First-principles data

Crystal  Symmetry  Method  Result
orthorhombic CdAsP  I212121, no. 24  HSE  conventional cell volume 286.9 Å³; number of atoms in the cell 12
ZnPbBr4  P2/m  rVV10  volume of the conventional unit cell (Z = 1) 183.0 Å³; volume per atom 30.50 Å³
rhombohedral Zr3HfCN3  R3m, no. 160  r²SCAN  unit cell volume (hexagonal axes, Z = 3) 292.6 Å³
CdO  Fm-3m  r²SCAN  volume of the unit cell 105.5 Å³; number of formula units Z 4
Nb5AlSn3  P63/mcm  r²SCAN  unit cell volume (Z = 2) 336.1 Å³
tetragonal YbCs2Cl4  I4/mmm, no. 139  HSE  unit cell volume (Z = 2) 520.0 Å³
Ni4O(PO4)2  P21/c  r2SCAN+U  unit cell volume 627.0 Å³; number of formula units Z 4
orthorhombic lithium metagermanate  Cmc21, no. 36  HSEsol  cell volume V (24 atoms) 248.4 Å³
triclinic Pt4Br7F9  P1, no. 1  rev-vdW-DF2  unit cell volume 399.4 Å³; number of formula units Z 1
YScTa2O8  P2  MACE-MPA-0 (machine-learned potential)  unit cell volume 151.2 Å³; number of atoms in the cell 12
orthorhombic Ba3N  Cmme, no. 67  SCAN+rVV10  unit-cell volume (16 atoms) 656.2 Å³; volume per atom 41.01 Å³
Ti12In2TlSn  P-6m2  MACE-MPA-0 (machine-learned potential)  unit-cell volume (Z = 1) 290.3 Å³
tetragonal Cd2SeS  P-4m2, no. 115  HSE  unit cell volume 109.0 Å³; number of formula units Z 1
trigonal NiCo2NbSi5  P3m1, no. 156  GGA-PBEsol  volume of the unit cell 120.4 Å³; number of formula units Z 1
tetragonal ordered Ta0.5Nb0.5Te4  P422, no. 89  r²SCAN  unit cell volume 302.9 Å³; number of atoms in the cell 10; volume per atom 30.29 Å³
monoclinic Al5Nb3As  C2, no. 5  GGA-PBEsol  volume of the unit cell (Z = 2) 291.8 Å³; volume per atom 16.21 Å³
HfNi4As4  C2/m  r2SCAN+rVV10  conventional cell volume 259.9 Å³; number of atoms in the cell 18
rhombohedral CaLi4N2  R-3m, no. 166  r²SCAN  cell volume (hexagonal axes, Z = 3) 255.8 Å³; volume per atom 12.18 Å³
tetragonal AlMnMgH6  P4/nmm, no. 129  r²SCAN  unit cell volume 120.6 Å³; number of formula units Z 2
cubic Ga4Mg7Ba2K2F24  Fd-3m, no. 227  r²SCAN  unit-cell volume 4196 Å³; number of formula units Z 8
Cd4SSe2Te  Amm2  HSE  unit cell volume (16 atoms) 473.7 Å³; volume per atom 29.61 Å³
delta′-dititanium nitride  I41/amd, no. 141  SevenNet-l3i5 (machine-learned potential)  volume of the unit cell (12 atoms) 153.1 Å³; volume per atom 12.76 Å³
rock-salt YSe  Fm-3m  GGA-PBEsol  cell volume V 184.0 Å³; number of formula units Z 4; volume per atom 22.99 Å³
Ba2CuZn4Ga3  P-4m2  r²SCAN  cell volume 215.2 Å³; number of atoms in the cell 10
half-Heusler CoZrSb  -  PBEsol+U  unit-cell volume 213.6 Å³; number of formula units Z 4
Mo2ReSi6  Immm  r²SCAN  unit cell volume (18 atoms) 238.0 Å³
phenacite-type germanium nitride  -  GGA-PBE  unit-cell volume 177.7 Å³; number of formula units Z 2; volume per atom 12.70 Å³
rhombohedral SnHgCl6  R-3, no. 148  SevenNet-l3i5 (machine-learned potential)  unit-cell volume (hexagonal axes) 636.0 Å³; number of formula units Z 3; volume per atom 26.50 Å³
hexagonal AlTaTi6C4  P-6m2, no. 187  GGA-PBEsol  unit cell volume 150.3 Å³; number of formula units Z 1
orthorhombic Co5FeHf6  Immm, no. 71  r²SCAN  cell volume V (Z = 2) 380.6 Å³
trigonal AlRhW  P3112, no. 151  r²SCAN  volume of the unit cell 131.2 Å³; number of formula units Z 3
orthorhombic PbSrPI  Pmm2, no. 25  LDA  unit cell volume 163.3 Å³; number of atoms in the cell 4; volume per atom 40.82 Å³